Calculated properties

Calculations on Ba2YInSe5 [Cmc21] with PBEsol, harmonic, at constant volume yield a harmonic heat capacity at 298 K by PBEsol of 217.8 J/(mol K).